Computed values

| crystal | space group | method | result |
|---|---|---|---|
| VPd2Au | P4/mmm | DFT-PBEsol | conventional cell volume 58.73 Å³; number of atoms in the cell 4 |
| SiPb | P63/mmc | optB86b-vdW | unit-cell volume (4 atoms) 100.4 Å³ |